Calculations on Mg30MnVO32 in P4/mmm with r2SCAN+U yield a ΔE_hull of 10 meV/atom and a mass density of 3.72 g/cm^3.